Task: estimate the hybrid DFT (HSE06) result for orthorhombic silicon(IV) sulfide (Ibam).
Answer: high-frequency relative permittivity 3.84, refractive index n 1.96, birefringence 0.350, normal-incidence reflectivity from ε∞ 0.105 and electronic contribution to the polarizability 8.48 Å³ per formula unit

Task: estimate the DFT-PBEsol result for CFNaO3Sr (P-6m2).
Answer: lowest q = 0 optical phonon frequency ν_opt (minus sign if imaginary) -116.3 cm^-1, mean electronic dielectric constant ε∞ 2.311, polarization-averaged long-wavelength refractive index 1.520 and birefringence n∥ − n⊥ relative to the optic axis -0.132

Task: estimate the DFT-PBEsol result for LiPt5 (P4/mmm).
Answer: atomic volume 14.5 A^3/atom

Task: estimate the DFT (r2SCAN) result for C2PTe3Y6 (C2/m).
Answer: main component Vzz of the EFG tensor at C 0.10 ×10²¹ V/m², EFG asymmetry parameter η at the C site 0.36, main component Vzz of the EFG tensor at P 0.55 ×10²¹ V/m² and EFG asymmetry parameter η at the P site 0.24

Q: What does HSE06 + spin-orbit coupling give for Cu2GaAlTe4 (I-42m)?
A: The relaxation-time-normalized electrical conductivity of the undoped crystal at 600 K is 0.00079 ×10¹⁸ per Ω m s and the relaxation-time-normalized electrical conductivity of the undoped crystal at 900 K is 0.027 ×10¹⁸ per Ω m s.

Task: estimate the MACE-MPA-0 (machine-learned potential) result for C2Er2LaN (P-3m1).
Answer: lowest q = 0 optical phonon frequency ν_opt (minus sign if imaginary) 28.73 cm^-1

Q: What does r2SCAN+rVV10 give for Br2CeI4Rb2 (C2/m)?
A: The VBM-referenced center of mass of the occupied I 5p partial DOS is -1.13 eV, the Br 4p electron count per atom (filled states) is 5.4 and the VBM-referenced center of mass of the occupied Br 4p partial DOS is -1.76 eV.

Task: estimate the DFT (r2SCAN) result for Pb2PtRb (Cmcm).
Answer: ρλ figure of merit along the worst transport axis 48.3 ×10⁻¹⁶ Ω m²